{"compound": "Zn15Os(CO3)16", "space_group": "R-3", "method": "DFT (r2SCAN)", "unit-cell volume (hexagonal axes, Z = 3) [Å³]": 2244}
{"compound": "Zn7S3SeTe3", "space_group": "R3m, No. 160", "method": "hybrid DFT (HSE06)", "unit-cell volume (hexagonal axes, 42 atoms) [Å³]": 1015}
{"compound": "In7Pt3", "space_group": "Im-3m, No. 229", "method": "DFT-LDA", "unit-cell volume (Z = 4) [Å³]": 824.1, "volume per atom [Å³]": 20.60}
{"compound": "CuKSe", "space_group": "R3m, No. 160", "method": "DFT (r2SCAN)", "unit-cell volume (hexagonal axes) [Å³]": 231.4, "number of atoms in the cell": 9}